First-principles data

optB88-vdW gives Cu3Au-type TiIr$_3$ a volume of the conventional unit cell of 58.17 Å³, a number of formula units Z of 1 and a volume per atom of 14.54 Å³.